{"formula": "Li₂B₄O₇", "sg": "I4₁cd", "case": "holes", "xc": "r²SCAN + spin-orbit coupling", "remark": "The holes are so heavy that they may hop rather than move in bands, which the calculation assumes", "Seebeck coefficient S at T = 900 K and doping concentration 1e+18 cm⁻³ [uV/K]": 811, "Seebeck coefficient S at T = 900 K and doping concentration 1e+19 cm⁻³ [uV/K]": 612, "Seebeck coefficient S at T = 900 K and doping concentration 1e+20 cm⁻³ [uV/K]": 413, "Seebeck coefficient S at T = 900 K and doping concentration 1e+21 cm⁻³ [uV/K]": 211}